First-principles data

Task: estimate the r2SCAN result for Zr3AlC (Cmcm).
Answer: convex hull distance ΔE_hull 2 meV/atom, crystal binding energy relative to isolated atoms 6.34 eV/atom, density of states at the Fermi level 0.67 per eV per atom, bare linear specific-heat coefficient γb 7.85 mJ/(mol K²) and density ρ 5.70 g/cm³

Q: What does r2SCAN give for Ir2MnGa (Fm-3m)?
A: The convex hull distance ΔE_hull is 0.0 meV/atom, the crystal binding energy relative to isolated atoms is 5.58 eV/atom, the density of states at the Fermi level is 0.43 per eV per atom, the bare linear specific-heat coefficient γb is 4.08 mJ/(mol K²), the density ρ is 15.25 g/cm³ and the formation energy E_f calculated with spin–orbit coupling (SOC) is -0.476 eV/atom.

Q: What does r2SCAN give for Pd5AgP (P4/mmm)?
A: The vibrational entropy at 50 K is 27.3 J/(mol K), the vibrational entropy at 100 K is 88.9 J/(mol K), the vibrational entropy at 200 K is 185.5 J/(mol K), the vibrational entropy at 298 K is 249.9 J/(mol K), the vibrational entropy at 600 K is 368.2 J/(mol K) and the vibrational entropy at 1000 K is 457.1 J/(mol K).

Q: What does r2SCAN give for Ni4AlGe3 (Cm)?
A: The convex hull distance ΔE_hull is 51 meV/atom, the crystal binding energy relative to isolated atoms is 4.55 eV/atom, the density of states at the Fermi level is 0.46 per eV per atom, the bare linear specific-heat coefficient γb is 8.64 mJ/(mol K²) and the density ρ is 7.57 g/cm³.

Task: estimate the PBEsol+DMFT result for Ti2NbTe4 (C2/m) (+2.25% biaxial strain in the (001) plane).
Answer: electronic heat capacity coefficient 39.333 mJ/(mol K²)

Q: What does r2SCAN give for ε-Fe3Ge?
A: The vibrational entropy at 50 K is 7.6 J/(mol K), the vibrational entropy at 100 K is 34.0 J/(mol K), the vibrational entropy at 200 K is 84.8 J/(mol K), the vibrational entropy at 298 K is 120.8 J/(mol K), the vibrational entropy at 600 K is 187.6 J/(mol K) and the vibrational entropy at 1000 K is 238.0 J/(mol K).

Q: What does PBEsol+DMFT give for MgTaNi2 (P4/mmm)?
A: The electronic heat capacity coefficient is 5.200 mJ/(mol K²).

Q: What does r2SCAN give for V14MoAl (P4/mmm)?
A: The convex hull distance ΔE_hull is 45 meV/atom, the crystal binding energy relative to isolated atoms is 4.72 eV/atom, the density of states at the Fermi level is 1.39 per eV per atom, the bare linear specific-heat coefficient γb is 52.5 mJ/(mol K²) and the density ρ is 6.42 g/cm³.

Task: estimate the r2SCAN result for MgPt5 (Cmmm).
Answer: convex hull distance ΔE_hull 1 meV/atom, crystal binding energy relative to isolated atoms 5.46 eV/atom, density of states at the Fermi level 0.74 per eV per atom, bare linear specific-heat coefficient γb 10.44 mJ/(mol K²), density ρ 18.21 g/cm³ and formation energy E_f calculated with spin–orbit coupling (SOC) -0.415 eV/atom

Task: estimate the PET-OMAD-S (machine-learned potential) result for Zr2Sn (I4/mmm).
Answer: entropy (298.15 K) 108.27 J/(mol K)

Q: What does PBEsol+DMFT give for PdCoPt4 (Pmmm)?
A: The electronic heat capacity coefficient is 67.86 mJ/(mol K²).

Q: What does PBEsol+DMFT give for CaTi2Ir3 (P4/mmm)?
A: The electronic heat capacity coefficient is 6.786 mJ/(mol K²).